Computed values

Q: What does r²SCAN give for B3 Be12 C9 Ge1 N3 Si8 (space group P31m)?
A: The cell volume per atom is 8.8 Å³ per atom.

Task: estimate the r²SCAN result for As2 Pd6 Sb1 (space group C2/m).
Answer: absorptive part of the interband relative permittivity at 3 eV 11 and absorptive part of the interband relative permittivity at 5 eV 7.4

Q: What does r²SCAN shifted to the HSE06 gap give for H2 Na2 S1 (space group I4/mmm)?
A: The long-wavelength index of refraction is 1.84, the ion-clamped dielectric constant is 3.40, the index of refraction at 589 nm is 1.90, the optical anisotropy Δn in the long-wavelength limit is 0.163, the refractive-index anisotropy at 589 nm is 0.191 and the ν_d is 20.

Task: estimate the r²SCAN's bands fitted to HSE06's (with spin-orbit coupling) result for ordered MgSe0.5S0.5 (space group R-3m) (temperature: 900, bands: hse06, carriers: electrons, doping: 19).
Answer: E_CBM − E_VBM of the bands used (HSE06+SOC) 2.77 eV

Task: estimate the r²SCAN with spin–orbit coupling result for Ba3 In2 O5 Se1 (space group P4/mmm).
Answer: valence-band spin splitting 0.00 meV, spin-splitting coefficient α_VB 0.00 eV Å, conduction-band spin splitting Δ_c 0.00 meV and spin-splitting strength α in the conduction band 0.00 eV Å

Q: What does HSE give for Na1 O2 Y1 (space group P63/mmc) (under uniaxial strain of -1% in the [11-20] direction)?
A: The computed minimum direct band gap is 5.695 eV, the strain energy is 0.927 meV/atom and the uniaxial stress σ (positive in tension) is -2.129 GPa.

Q: What does r²SCAN give for Bi1 O6 Ra2 Y1 (space group Fm-3m)?
A: The m_e* is 0.48 m0.

Q: What does r²SCAN+rVV10 give for Pt1 S7 Ta2 (space group C2/m)?
A: The N(E_F) is 0.083 per eV per atom.